Within DFT-r2SCAN, ZnRh5Sc6 [Immm] is found to have a permittivity at 633 nm (ε1) of -4.8 and a permittivity at 633 nm (ε2) of 8.9. Within DFT-r2SCAN, Pd5Pt2Au5 [C2/m] is found to have a permittivity at 633 nm (ε1) of -11 and a permittivity at 633 nm (ε2) of 17. V8Nb3Zr [P3m1] was studied in DFT-r2SCAN, where its permittivity at 633 nm (ε1) equals -0.70 and its permittivity at 633 nm (ε2) equals 38. Within DFT-r2SCAN, Ni2La2SbP [P-6m2] is found to have a permittivity at 633 nm (ε1) of 5.3 and a permittivity at 633 nm (ε2) of 18. Pt5Pd2Mn [I4/mmm] was studied in DFT-r2SCAN, where its permittivity at 633 nm (ε1) equals -17 and its permittivity at 633 nm (ε2) equals 28. Within DFT-r2SCAN, LaAg2Al4 [Cmmm] is found to have a permittivity at 633 nm (ε1) of -10 and a permittivity at 633 nm (ε2) of 21. Within DFT-r2SCAN, ZnMgBa3 [Cmcm] is found to have a permittivity at 633 nm (ε1) of -3.5 and a permittivity at 633 nm (ε2) of 9.2. Zn3PtMg2 [R-3m] was studied in DFT-r2SCAN, where its permittivity at 633 nm (ε1) equals -12 and its permittivity at 633 nm (ε2) equals 22. Within DFT-r2SCAN, YCuGe3 [P2/m] is found to have a permittivity at 633 nm (ε1) of -1.0 and a permittivity at 633 nm (ε2) of 25. AlPdMg2Ba [P4/mmm] was studied in DFT-r2SCAN, where its permittivity at 633 nm (ε1) equals 8.9 and its permittivity at 633 nm (ε2) equals 17. SnInCo3S2 [R-3m] was studied in DFT-r2SCAN, where its permittivity at 633 nm (ε1) equals 5.8 and its permittivity at 633 nm (ε2) equals 14. Within DFT-r2SCAN, MoB3 [R-3m] is found to have a permittivity at 633 nm (ε1) of 13 and a permittivity at 633 nm (ε2) of 15. Within DFT-r2SCAN, NbZr3N [Pm-3m] is found to have a permittivity at 633 nm (ε1) of -4.1 and a permittivity at 633 nm (ε2) of 22. Hf2Rh3In [P-3m1] was studied in DFT-r2SCAN, where its permittivity at 633 nm (ε1) equals 4.1 and its permittivity at 633 nm (ε2) equals 10. InTaIr2 [P4/mmm] was studied in DFT-r2SCAN, where its permittivity at 633 nm (ε1) equals 4.7 and its permittivity at 633 nm (ε2) equals 29. Within DFT-r2SCAN, ZnAuZrHf [Amm2] is found to have a permittivity at 633 nm (ε1) of -2.9 and a permittivity at 633 nm (ε2) of 15. Mg3Ru2RhSn3 [P-62m] was studied in DFT-r2SCAN, where its permittivity at 633 nm (ε1) equals -0.57 and its permittivity at 633 nm (ε2) equals 14. Within DFT-r2SCAN, Co3FeTi2 [P-3m1] is found to have a permittivity at 633 nm (ε1) of 12 and a permittivity at 633 nm (ε2) of 27. Y6SbTe3Se2 [C2/m] was studied in r2SCAN+rVV10, where its permittivity at 633 nm (ε1) equals -0.70 and its permittivity at 633 nm (ε2) equals 4.1. ZnLa2As4 [I-4m2] was studied in DFT-r2SCAN, where its permittivity at 633 nm (ε1) equals 5.7 and its permittivity at 633 nm (ε2) equals 7.4. Within DFT-r2SCAN, Sn2Nb [Fddd] is found to have a permittivity at 633 nm (ε1) of 6.8 and a permittivity at 633 nm (ε2) of 21. SnMg3La4 [R-3m] was studied in DFT-r2SCAN, where its permittivity at 633 nm (ε1) equals -3.0 and its permittivity at 633 nm (ε2) equals 19. Within DFT-r2SCAN, Al3AuPd4La2 [P-4m2] is found to have a permittivity at 633 nm (ε1) of -6.8 and a permittivity at 633 nm (ε2) of 11. Sn2PdZr6 [P-62m] was studied in DFT-r2SCAN, where its permittivity at 633 nm (ε1) equals -0.35 and its permittivity at 633 nm (ε2) equals 19.